{"formula": "tetragonal Sr2Ca2P2O", "sg": "I4/mmm, no. 139", "xc": "derived from r2SCAN+rVV10, and from the RPA on the lowest face (on RPBE's orbitals, with r2SCAN+rVV10's relaxation)", "RPA Griffith toughness [MPa √m]": 0.38}